orthorhombic Ti₂Cd₃O₇ (Cmc2₁, #36) by an optimally tuned hybrid (PBE-based) → tuned share of exact exchange at short range 20.9 %, spread of the Wannier function that it's tuned on 1.72 Å²
Mg5Pt2 (C2/c), (001) surface, 7.5 Å film by DFT-HSE06 → theoretical band gap 0.00 eV
1T-VS₂, strained +1.12% in shear between [112̄0] and [0001] by HSE06+D3(BJ) → lowest optical phonon at the zone centre (negative if imaginary) 205.8 cm⁻¹
ZnAlF5 (Immm), electrons by r2SCAN + SOC → highest power factor over relaxation time (300 K) 3.1 ×10¹⁰ W/(m K² s), highest power factor over relaxation time (600 K) 8.7 ×10¹⁰ W/(m K² s), highest power factor over relaxation time (900 K) 16 ×10¹⁰ W/(m K² s)
hexagonal Zn₄PtIrSi₂ (P6̄m2, #187) by DFT-r2SCAN → electrons per atom (filled shells, Ir 5d) 8.4, band centre from the Fermi level (filled shells, Ir 5d) -4.02 eV, electrons per atom (filled shells, Pt 5d) 9.1, band centre from the Fermi level (filled shells, Pt 5d) -5.24 eV, electrons per atom (filled shells, Zn 3d) 10, band centre from the Fermi level (filled shells, Zn 3d) -8.10 eV
tetragonal Ga₈In₃Cd (P4̄m2, #115) by DFT-PBEsol → energy of formation 0.06 eV per atom
tetragonal Co₂LaGe₂ (I4/mmm, #139) by DFT-r2SCAN → percent change of axes for 1 percent of volume (a) 0.29, percent change of axes for 1 percent of volume (c) 0.41
tetragonal Ga₄La₃Cl (I4/mcm, #140), conduction electrons by r2SCAN + SOC (remark: The undoped crystal's own electrons and holes change the coefficient by 10 μV/K or more up to 10²¹ per cm³ at 300 K, up to 10²¹ at 600 K and up to 10²¹ at 900 K, and the second set's often at heavier doping and lower temperature too. Those values, of which some even have their sign reversed, hang on the overlap, and on giving electrons and holes the same relaxation time. r2SCAN can close a real gap. HSE06 gives these bands no gap) → highest power factor over relaxation time (300 K) 0.18 ×10¹⁰ W/(m K² s), highest power factor over relaxation time (600 K) 0.043 ×10¹⁰ W/(m K² s)
PbPdUO6 (P-31c) by DFT-HSE06 → theoretical band gap 2.39 eV
CsY2H7 (Cmmm) by SevenNet-l3i5 (machine-learned potential) → shear modulus (Hill average) 10.86 GPa, Young's modulus (Hill average) 29.21 GPa, Poisson's ratio (Hill average) 0.345, longitudinal speed of sound in a polycrystal 3.812 km/s, transverse speed of sound in a polycrystal 1.856 km/s, elastic Debye temperature 242.7 K
wurtzite GaN (P63mc), Mn on Ga's site next to a vacancy of N by DFT-HSE06 → transition level above valence band (+3/+2) 0.38 eV, transition level below conduction band (+3/+2) 2.81 eV, transition level above valence band (+2/+1) 0.63 eV, transition level below conduction band (+2/+1) 2.56 eV, transition level above valence band (+1/0) 0.82 eV, transition level below conduction band (+1/0) 2.38 eV
rhombohedral AlZnAu₄Mg₂ (R3̄m, #166) by DFT-r2SCAN → unscreened plasma energy of free electrons 8.39 eV, least unscreened plasma energy over polarisations 8.13 eV, lowest plasmon 14.56 eV, plasmonic quality −ε1/ε2 at 633 nm 0.69, sunlight absorbed by an opaque piece 18 %, daylight through a 10 nm film 15 %
rhombohedral BiTlNa₂I₆ (R3, #146), Hᵢ⁰ defect, 30-atom host supercell by DFT-HSE06 → theoretical gap between filled and empty levels 1.358 eV, net spin moment of the cell 1 μB, largest spin moment on one atom 0.456 μB
Y8CP3Te4 (R-3m) by r2SCAN+rVV10 → mean Bader charge (Y) 1.76 e, mean Bader charge (C) -2.38 e, mean Bader charge (P) -2.05 e, mean Bader charge (Te) -1.39 e
monoclinic PdSe₂O₆ (P2₁/c, #14) by DFT-r2SCAN → mean on site force constant (Pd) 624 N/m, mean on site force constant (Se) 463 N/m, mean on site force constant (O) 246 N/m
trigonal Ru₂AgBa₃O₉ (P3̄m1, #164) by DFT-r2SCAN (remark: elastically unstable) → elastic constant (C11) 185 GPa, elastic constant (C12) 97.7 GPa, elastic constant (C13) 74.6 GPa, elastic constant (C33) 154 GPa, elastic constant (C44) 4.1 GPa, elastic constant (C14) -22.4 GPa